First-principles data

compound	symmetry	theory	ratio of bulk to shear moduli (K/G)	longitudinal sound velocity [km s⁻¹]	shear sound velocity [km s⁻¹]	Debye sound velocity vD [km s⁻¹]	Debye temperature TD [K]	theoretical minimum κL [W/mK]
CsCl-type strontium sulfide	-	r²SCAN	2.35	4.66	2.43	2.72	279	0.63
C₁₇H₁₁NO	P1̄, no. 2	r²SCAN+rVV10	2.84	3.69	1.81	2.03	284	0.90
Ba₂CoTiO₆	C2/m, no. 12	r²SCAN+U	2.35	5.68	2.96	3.31	416	1.1
CuInGa4Te8	P-42m	r²SCAN+rVV10	1.81	3.37	1.90	2.12	202	0.41